We ran r2SCAN+U on CuMg2TeO6 [P1] and found that its mean Cu spin moment together with the spin it induces in its surroundings is 1 Bohr magnetons.